Calculated properties

Within r²SCAN+rVV10, the (110) surface of TiNi2Al (Fm-3m) (4.1 Å film) is found to have a work function Φ of 4.40 eV.
Within HSE, NiPtSnO₆ (#102) is found to have a calculated band gap Eg of 0.52 eV.
Within HSE, AsSCl (#14) is found to have a calculated band gap Eg of 2.97 eV.
ScRuRh₂B (#123) was studied in r²SCAN, where its ρλ figure of merit along the worst transport axis equals 15.8 ×10⁻¹⁶ Ω m².